First-principles data

1. Ir6ZnGa5 [Immm, orthorhombic], (100) face: r2SCAN (remark: on (100), nearest to Ga and Ir) final-state energy for H2O dissociation onto adjacent sites (r2SCAN) -0.80 eV